First-principles data

Task: estimate the r²SCAN+rVV10 result for GdPb3 [Pm-3m, cubic].
Answer: volume of the conventional unit cell (Z = 1) 112.8 Å³ and volume per atom 28.19 Å³

Q: What does rev-vdW-DF2 give for CO2 [P6422]?
A: The volume of the conventional unit cell (Z = 3) is 74.59 Å³ and the volume per atom is 8.288 Å³.

Task: estimate the r²SCANh result for N8Sc6W [Fm-3m, cubic].
Answer: volume of the conventional unit cell (60 atoms) 707.4 Å³

Q: What does r²SCAN+U+rVV10 give for nissonite (Cu2Mg2(PO4)2(OH)2·5H2O)?
A: The volume of the conventional unit cell (Z = 4) is 1142 Å³.